DFT results

Q: What does r2SCAN with HSE06 band edges give for Sr on Ag's site in AgCd2GaS4 (Pmn21) (in the growth that favours it most) (remark: further charges may be stable)?
A: The defect formation energy of the +1 charge state for E_F at the valence band edge is -0.20 eV and the defect formation energy of the 0 charge state for E_F at the valence band edge is 1.99 eV.

Q: What does r2SCAN with HSE06 band edges give for lithium substituting for magnesium in Mg2GeO4 (Imma) (Wyckoff position 4e (0, 0.25, 0.64), at the chemical potential limit most favorable to the defect) (remark: further charges may be stable)?
A: The defect formation energy of the 0 charge state for E_F at the valence band edge is 1.56 eV and the defect formation energy of the -1 charge state for E_F at the valence band edge is 3.22 eV.

Task: estimate the r2SCAN with HSE06 band edges result for magnesium substituting for yttrium in YSc3O6 (Ia-3) (at the chemical potential limit most favorable to the defect).
Answer: defect formation energy of the +1 charge state for E_F at the valence band edge 1.40 eV, defect formation energy of the 0 charge state for E_F at the valence band edge 1.61 eV and defect formation energy of the -1 charge state for E_F at the valence band edge 2.52 eV

Q: What does r2SCAN+rVV10 with HSE06 band edges give for Tb on In's site in ZnIn2Te3Se (P1) (site 1a at 0.48 0.52 1.0, in the growth that favours it most)?
A: The defect formation energy of the 0 charge state for E_F at the valence band edge is 1.86 eV and the defect formation energy of the -1 charge state for E_F at the valence band edge is 4.01 eV.

Q: What does r2SCAN with HSE06 band edges give for magnesium substituting for indium in ordered In0.125Ga0.875N (Cm) (at the chemical potentials of the host's decomposition phases)?
A: The defect formation energy of the 0 charge state for E_F at the valence band edge is 1.53 eV and the defect formation energy of the -1 charge state for E_F at the valence band edge is 1.65 eV.

Task: estimate the r2SCAN with HSE06 band edges result for hydrogen substituting for carbon in 4H-SiC (2a site at x = 0, y = 0, z = 0.19, growth conditions giving the lowest defect formation energy) (remark: further charges may be stable).
Answer: defect formation energy of the -3 charge state for E_F at the valence band edge 14.91 eV

Task: estimate the r2SCAN with HSE06 band edges result for an aluminum self-interstitial in wurtzite AlAs (at the chemical potential limit most favorable to the defect) (remark: further charges may be stable).
Answer: defect formation energy of the +3 charge state for E_F at the valence band edge 1.11 eV, defect formation energy of the +2 charge state for E_F at the valence band edge 1.07 eV, defect formation energy of the +1 charge state for E_F at the valence band edge 1.67 eV and defect formation energy of the 0 charge state for E_F at the valence band edge 4.02 eV

Task: estimate the r2SCAN with HSE06 band edges result for the hafnium vacancy in distorted perovskite SrHfS3 (at the chemical potential limit most favorable to the defect).
Answer: defect formation energy of the +4 charge state for E_F at the valence band edge -0.33 eV, defect formation energy of the +3 charge state for E_F at the valence band edge 0.41 eV, defect formation energy of the +2 charge state for E_F at the valence band edge 0.67 eV, defect formation energy of the +1 charge state for E_F at the valence band edge 1.75 eV, defect formation energy of the 0 charge state for E_F at the valence band edge 2.15 eV and defect formation energy of the -1 charge state for E_F at the valence band edge 3.94 eV

Q: What does r2SCAN with HSE06 band edges give for In on Zn's site in AgZnAlF6 (P-31c) (in the growth that favours it most) (remark: further charges may be stable)?
A: The defect formation energy of the 0 charge state for E_F at the valence band edge is 2.58 eV and the defect formation energy of the -1 charge state for E_F at the valence band edge is 5.67 eV.

Task: estimate the r2SCAN+rVV10 with HSE06 band edges result for Te on Sb's site in InSbS3 (Pnma) (in the growth that favours it most).
Answer: defect formation energy of the +1 charge state for E_F at the valence band edge -0.68 eV, defect formation energy of the 0 charge state for E_F at the valence band edge 0.74 eV and defect formation energy of the -1 charge state for E_F at the valence band edge 2.20 eV

Task: estimate the r2SCAN with HSE06 band edges result for neodymium substituting for copper in BaCu2GeS4 (P3_121) (at the chemical potential limit most favorable to the defect) (remark: further charges may be stable).
Answer: defect formation energy of the +2 charge state for E_F at the valence band edge 0.87 eV, defect formation energy of the +1 charge state for E_F at the valence band edge 2.23 eV, defect formation energy of the 0 charge state for E_F at the valence band edge 3.40 eV, defect formation energy of the -1 charge state for E_F at the valence band edge 5.51 eV and defect formation energy of the -2 charge state for E_F at the valence band edge 7.45 eV

Q: What does r2SCAN with HSE06 band edges give for the zinc vacancy in CdZn2S3 (Cc) (4a site at x = 0.0, y = 0.25, z = 0.5, growth conditions giving the lowest defect formation energy)?
A: The defect formation energy of the +4 charge state for E_F at the valence band edge is 1.63 eV, the defect formation energy of the +3 charge state for E_F at the valence band edge is 1.59 eV, the defect formation energy of the +2 charge state for E_F at the valence band edge is 1.37 eV, the defect formation energy of the +1 charge state for E_F at the valence band edge is 2.14 eV, the defect formation energy of the 0 charge state for E_F at the valence band edge is 2.46 eV and the defect formation energy of the -1 charge state for E_F at the valence band edge is 3.24 eV.